Calculated properties

r2SCAN meta-GGA predicts that Nb2SiC [P63/mmc] has a cell volume V of 111.3 Å³, a number of formula units Z of 2 and a volume per atom of 13.92 Å³. r2SCAN meta-GGA gives RaBeH4 [Ama2] a volume of the unit cell of 348.5 Å³ and a number of formula units Z of 4. SCAN+rVV10 predicts that Ti2ZrS5Se [P3m1] has a cell volume of 189.3 Å³, a number of formula units Z of 1 and a volume per atom of 21.03 Å³. r2SCAN meta-GGA gives NaGeIO6 [P312] a unit cell volume (Z = 1) of 112.1 Å³ and a volume per atom of 12.46 Å³. r2SCAN meta-GGA gives MgNiCuSn [F-43m] a unit cell volume (Z = 4) of 239.2 Å³. r²SCAN+rVV10 predicts that NiIn [P63/mmc] has a cell volume (Z = 2) of 68.36 Å³ and a volume per atom of 17.09 Å³. DFT (PBEsol) predicts that Ca2MgO3 [P-3m1] has a unit cell volume of 72.75 Å³ and a number of formula units Z of 1. r²SCAN+D3(BJ) predicts that La5C [R-3m] has a volume of the unit cell (hexagonal axes, 18 atoms) of 573.8 Å³. optB88-vdW predicts that C12O12Ru4S4 [I-43m] has a volume of the conventional unit cell of 1005 Å³ and a number of atoms in the cell of 64. r²SCAN0 gives LiCa7Te8F48 [R3m] a cell volume V (hexagonal axes, 192 atoms) of 3514 Å³. HSE06 hybrid DFT gives GaAlPAs [P3m1] a unit-cell volume of 86.48 Å³, a number of formula units Z of 1 and a volume per atom of 21.62 Å³. r²SCAN+rVV10 gives In2GaAs3 [P3m1] a unit cell volume of 157.6 Å³ and a number of formula units Z of 1. r²SCAN+rVV10 predicts that Rb2Au2ThSe4 [C2/m] has a unit cell volume of 507.8 Å³ and a number of formula units Z of 2. r²SCAN+U+rVV10 gives Mn7(As3O6)2(OH)8 [R-3] a conventional cell volume (hexagonal axes, Z = 3) of 1636 Å³. DFT (PBEsol) predicts that NiGa2Se4 [P-42m] has a conventional cell volume (Z = 1) of 156.5 Å³. r2SCAN meta-GGA predicts that ScFe [P21/m] has a volume of the unit cell of 1305 Å³ and a number of formula units Z of 38.